K2SO4 [P-3m1] was studied in DFT-PBE, where its unit cell volume equals 239.5 Å³, its number of formula units Z equals 2 and its volume per atom equals 17.11 Å³.